Calculated properties

Task: estimate the DFT (r2SCAN) result for Nb4Mo8Ir3Rh [Cm, No. 8].
Answer: average distance from Ir to its 12 nearest neighbors 2.810 Å and average distance from Rh to its 12 nearest neighbors 2.812 Å